First-principles data

Crystal	Space group	System	Method	Remark	Result
monoclinic As₂Se₃	-	point defect Coᵢ, under the most favorable growth conditions for the defect	r2SCAN+rVV10 with HSE06 band edges	-	formation energy with Fermi level at valence band top (charge +3) 0.36 eV; formation energy with Fermi level at valence band top (charge +2) 0.04 eV; formation energy with Fermi level at valence band top (charge +1) 0.41 eV; formation energy with Fermi level at valence band top (charge 0) 1.93 eV; formation energy with Fermi level at valence band top (charge -1) 3.06 eV
orthorhombic PtAuInTe₃	Cmcm, No. 63	-	r2SCAN+rVV10	-	mean Bader charge (Pt) -0.41 e; mean Bader charge (Au) -0.41 e; mean Bader charge (In) 0.74 e; mean Bader charge (Te) 0.03 e
tetragonal PbTiO3	P4mm	interstitial O	r2SCAN with HSE06 band edges	further charges may be stable	transition level above valence band (0/-2) 1.20 eV; transition level below conduction band (0/-2) 1.86 eV
monoclinic LuWO₄	P2/c, No. 13	-	r2SCAN+U	-	bulk modulus 177 GPa
monoclinic Sr₃AlGe₂ (001) surface	C2/m, No. 12	-	r²SCAN	-	work function 2.42 eV
tetragonal Cs₄Mn₂PdF₁₂	I4₁/amd, No. 141	-	r2SCAN+U	-	vibrational free energy (50 K) 40 meV/atom; vibrational free energy (100 K) 35 meV/atom; vibrational free energy (200 K) 16 meV/atom; vibrational free energy (298 K) -14 meV/atom; vibrational free energy (600 K) -145 meV/atom; vibrational free energy (1000 K) -376 meV/atom
monoclinic HfO₂	P2₁/c, No. 14	Al_Hf-Ti_Hf associate	HSE06	the host may rearrange around Al_Hf–Ti_Hf(+1); shallow levels aren't counted	highest stable charge 1 e
monoclinic CuTa₂O₆	P2₁/c, No. 14	-	r2SCAN+U	-	formation energy -2.65 eV per atom
monoclinic CrTa₂O₅N	Cm, No. 8	-	r2SCAN+U	-	electron mass (along b) 0.75 m_e; electron mass (at 3° from c) 1.0 m_e; electron mass (at 3° from the normal to the bc plane) 5.1 m_e
tetragonal TbFe₄Al₉Si₆	P4₂/nmc, No. 137	-	r²SCAN	-	formation energy -0.29 eV per atom
SbO(PO4)	C2/c	-	r2SCAN+rVV10	-	computed band gap 3.77 eV
monoclinic Mn₂Pd₃Sn (112̄) surface	C2/m, No. 12	-	r²SCAN	-	work function 4.11 eV